Q: What does Boltzmann equation in r2SCAN+U, with Li's mass set to 9.4 give for rhombohedral LiCrC2O6 (R-3) (temperature: 300, grain: 20, mass of: Li, mass: 9.4)?
A: The average phonon linewidth-to-frequency ratio at 300 K from the r2SCAN+U Boltzmann transport equation with the mass of one element modified is 2.30 %, the fraction of κL due to wave-like tunneling at 300 K from the r2SCAN+U Boltzmann transport equation with one element's atomic mass altered is 3.32 %, the proportion of heat-carrying phonon scattering caused by 4-phonon interactions at 300 K (Peierls-Boltzmann equation, r2SCAN with a Hubbard U correction, one element assigned a different mass) is 15.4 % and the mean free path Λ50 at which the normalised cumulative κ_lat reaches 0.5 (r²SCAN+U BTE, one element's mass modified, T = 300 K) is 22.5 nm.